Simulation summary

Calculations on HfNiTi2Si4 (P4/mmm) with DFT-PBEsol yield a volume of the unit cell (8 atoms) of 112.7 Å³.
Calculations on F6 K1 Rh1 (R-3m, no. 166) with DFT-r2SCAN yield a volume of the unit cell (hexagonal axes) of 349.4 Å³ and a number of atoms in the cell of 24.
With DFT-r2SCAN, we obtain for Co1 O6 Ra4 (R-3c, no. 167) a cell volume (hexagonal axes, Z = 6) of 1202 Å³ and a volume per atom of 18.21 Å³.
With MS1, we obtain for Au1 Cu1 Pd1 Sn2 (P3m1, no. 156) a unit cell volume (5 atoms) of 93.71 Å³.
With PET-MAD (a learned potential that was trained on r2SCAN), at its own relaxed structure and not DFT's, we obtain for strontium hydroxide (Pnma, no. 62) a cell volume V of 231.6 Å³ and a number of formula units Z of 4.
Calculations on Fe4CoNi (C2/m) with DFT-r2SCAN yield a cell volume V (12 atoms) of 137.8 Å³.
With DFT-PBEsol, we obtain for Al1 As5 In5 P1 (Pm, no. 6) a unit cell volume (Z = 1) of 321.2 Å³ and a volume per atom of 26.77 Å³.
With PET-OMat-S (machine-learned potential), we obtain for Cd2 S3 Sn2 Te1 (P3m1, no. 156) a unit cell volume (8 atoms) of 248.1 Å³ and a volume per atom of 31.02 Å³.